Calculated properties

Crystal  Symmetry  System  Theory  Result
Mn1.5Cr0.5B  I4/mcm  random-alloy phase  r²SCAN  heat of mixing 1.9 meV/atom; ΔH_mix/[x(1 − x)] 0.015 eV per shared site; mass density 7.05 g/cm3; excess volume relative to Vegard's law 2.0 %
Hf0.625V0.375O2  P21/c  random-alloy phase  r²SCAN  heat of mixing 37.7 meV/atom; ΔH_mix/[x(1 − x)] 0.483 eV per shared site; net spin magnetic moment per atom 0.12 μB/atom; mass density 8.24 g/cm3; excess volume relative to Vegard's law 3.1 %
GdDyO3  Ia-3  random alloy  r²SCAN  heat of mixing 2.1 meV/atom; ΔH_mix/[x(1 − x)] 0.021 eV per shared site; net spin magnetic moment excluding Dy 4f moments 0.00 μB/atom; mass density 7.98 g/cm3; excess volume relative to Vegard's law 0.0 %
Sn0.619Ge0.381O2  P42/mnm  random-alloy phase  r²SCAN  heat of mixing 39.8 meV/atom; ΔH_mix/[x(1 − x)] 0.506 eV per shared site; mass density 6.70 g/cm3; excess volume relative to Vegard's law 0.3 %